Calculated properties

triclinic C19H13ClN2 [P-1, No. 2] was studied in r²SCAN+rVV10, where its unit cell volume (Z = 2) equals 688.8 Å³. rhombohedral K3Tl3SnBr8 [R-3m, No. 166] was studied in r²SCAN+rVV10, where its cell volume V (hexagonal axes, Z = 3) equals 1688 Å³ and its volume per atom equals 37.50 Å³. Within PBEsol, monoclinic Hf3SnO8 [P2, No. 3] is found to have a cell volume V (12 atoms) of 144.1 Å³. Within PBEsol, monoclinic CrRu2 [C2/m, No. 12] is found to have a unit cell volume of 152.6 Å³ and a number of formula units Z of 4. Within RPBE, tetragonal YAu2 [I4/mmm, No. 139] is found to have a unit cell volume (Z = 2) of 131.5 Å³. Within r²SCAN, Cs2NbBr4I2 [I4/mmm] is found to have a unit cell volume (18 atoms) of 695.6 Å³. rhombohedral CaCu3MnTc3O12 [R-3, No. 148] was studied in r²SCAN+U+rVV10, where its cell volume V (hexagonal axes, Z = 3) equals 611.4 Å³ and its volume per atom equals 10.19 Å³. Cu2GeN2 [I-42d] was studied in HSEsol, where its volume of the conventional unit cell (20 atoms) equals 205.8 Å³. IrSn2Pb2 [Pnc2] was studied in r²SCAN, where its unit cell volume equals 251.8 Å³ and its number of atoms in the cell equals 10. Sr2HgN2 [I4/mmm] was studied in PET-OMAD-S (machine-learned potential), where its unit cell volume (10 atoms) equals 197.2 Å³. trigonal CsTa3O6(SeO3)2 [P-3m1, No. 164] was studied in LDA, where its unit cell volume (Z = 1) equals 269.1 Å³ and its volume per atom equals 14.95 Å³. ZnO [F-43m] was studied in WC, where its conventional cell volume equals 94.48 Å³, its number of formula units Z equals 4 and its volume per atom equals 11.81 Å³.